DFT results

MACE-MPA-0 (machine-learned potential) gives VPtSi in F-43m a volume of the unit cell (12 atoms) of 193.8 Å³.
DFT (PBEsol) gives NiBaF4 in Cmc21 a volume of the unit cell of 345.6 Å³ and a number of formula units Z of 4.
r2SCAN meta-GGA predicts that HfGeO4 in I41/a has a volume of the unit cell of 247.9 Å³ and a number of formula units Z of 4.
DFT (PBEsol) predicts that Ni3Co3FeMn in P4mm has a volume of the unit cell of 84.44 Å³ and a number of atoms in the cell of 8.
DFT (PBE) predicts that zinc-blende ZnS in F-43m has a volume of the unit cell (8 atoms) of 161.4 Å³ and a volume per atom of 20.18 Å³.
PET-OMATPES (a learned potential that was trained on r²SCAN), at its own relaxed structure and not DFT's predicts that OsGe2 in C2/m has a volume of the unit cell of 188.4 Å³ and a number of atoms in the cell of 12.
r2SCAN meta-GGA predicts that MgSb2O4 in P42/mbc has a volume of the unit cell (Z = 4) of 430.9 Å³ and a volume per atom of 15.39 Å³.
DFT (PBE) gives Al9ScLu2 in P-3m1 a volume of the unit cell (Z = 1) of 216.4 Å³.
r²SCAN+rVV10 predicts that ZnCsAs in P-6m2 has a volume of the unit cell of 89.91 Å³ and a number of formula units Z of 1.
r²SCAN+U gives CaGe2VO7 in C2 a volume of the unit cell (22 atoms) of 267.1 Å³ and a volume per atom of 12.14 Å³.
rev-vdW-DF2 gives ScPS4 in P-1 a volume of the unit cell of 259.8 Å³ and a number of atoms in the cell of 12.
DFT-LDA gives Al2Zn2Ca in P4/mmm a volume of the unit cell of 89.69 Å³ and a number of formula units Z of 1.
r²SCAN+rVV10 gives In3SbP3As in Amm2 a volume of the unit cell of 406.8 Å³ and a number of atoms in the cell of 16.
DFT (PBEsol) predicts that Zn3LaC2 in P6/mmm has a volume of the unit cell of 80.03 Å³, a number of atoms in the cell of 6 and a volume per atom of 13.34 Å³.
DFT-LDA predicts that NiRh3Mg4 in R-3m has a volume of the unit cell (hexagonal axes) of 336.7 Å³ and a number of formula units Z of 3.
r2SCAN meta-GGA gives SnCdLi2Te3Se in Cm a volume of the unit cell (16 atoms) of 498.1 Å³.
SevenNet-l3i5 (machine-learned potential) gives HfN in P63/mmc a volume of the unit cell of 46.77 Å³ and a number of atoms in the cell of 4.
r2SCAN meta-GGA predicts that Ag2ZnSiS4 in I-4 has a volume of the unit cell of 332.4 Å³ and a number of atoms in the cell of 16.
DFT (PBE) gives Ni4ErP2 in P42/mnm a volume of the unit cell (Z = 2) of 178.8 Å³ and a volume per atom of 12.77 Å³.
HSE06 hybrid DFT predicts that AgPt2 in P-3m1 has a volume of the unit cell (Z = 1) of 47.22 Å³.
r2SCAN meta-GGA gives Co2Lu3Si3 in Cmcm a volume of the unit cell (32 atoms) of 541.4 Å³.
r²SCAN+rVV10 predicts that BiGeS4 in P-1 has a volume of the unit cell (24 atoms) of 603.6 Å³.
vdW-DF2 predicts that Ag2CO3 in P21/m has a volume of the unit cell of 170.5 Å³, a number of atoms in the cell of 12 and a volume per atom of 14.20 Å³.
r2SCAN meta-GGA gives KAlP2S6 in P312 a volume of the unit cell of 248.4 Å³ and a number of atoms in the cell of 10.
DFT (PBEsol) gives Ru2TaTi in P4/mmm a volume of the unit cell of 59.11 Å³ and a number of atoms in the cell of 4.
DFT (PBE) predicts that delafossite CuYO2 in R-3m has a volume of the unit cell (hexagonal axes) of 188.9 Å³ and a number of atoms in the cell of 12.
r2SCAN meta-GGA gives SrCaAgSi3 in Fmmm a volume of the unit cell of 1092 Å³ and a number of formula units Z of 8.
r²SCAN+rVV10 gives As5Se8 in F-43m a volume of the unit cell of 1340 Å³, a number of atoms in the cell of 52 and a volume per atom of 25.76 Å³.
SevenNet-l3i5 (machine-learned potential) gives Ba2TiSnO6 in Pmm2 a volume of the unit cell of 140.4 Å³, a number of formula units Z of 1 and a volume per atom of 14.04 Å³.
DFT (PBEsol) predicts that Ga4AlN4P in Cm has a volume of the unit cell of 252.1 Å³ and a number of atoms in the cell of 20.
MACE-MPA-0 (machine-learned potential) predicts that Cu3CaO4 in Cmmm has a volume of the unit cell of 196.7 Å³ and a number of atoms in the cell of 16.
r2SCAN meta-GGA gives Heusler SnNiCu2 a volume of the unit cell (Z = 4) of 215.5 Å³ and a volume per atom of 13.47 Å³.